compound, symmetry, theory, result
RuGa2, P4/mmm, GAM, conventional cell volume (Z = 1) 52.73 Å³
VMo2RuCN, Imm2, r²SCAN, conventional cell volume 139.3 Å³; number of atoms in the cell 12
Lu2O2IBr, P4mm, HSEsol, conventional cell volume (6 atoms) 128.2 Å³; volume per atom 21.36 Å³
MnRhPtGa, I-4m2, r²SCAN, conventional cell volume 113.1 Å³; number of formula units Z 2